Calculated properties

| Formula | Space group | Functional | Result |
|---|---|---|---|
| AgAlPCl | No. 160 | vdW-DF-cx | unit cell volume (hexagonal axes, 12 atoms) 232.7 Å³ |
| BaAg6O4 | No. 52 | HSE06 hybrid DFT | unit cell volume 796.0 Å³; number of atoms in the cell 44 |
| ordered Cs0.25K0.75I | No. 13 | r²SCAN+rVV10 | unit cell volume 742.9 Å³; number of atoms in the cell 16 |
| Pd2PtAl6 | No. 164 | r2SCAN meta-GGA | unit cell volume (9 atoms) 154.2 Å³ |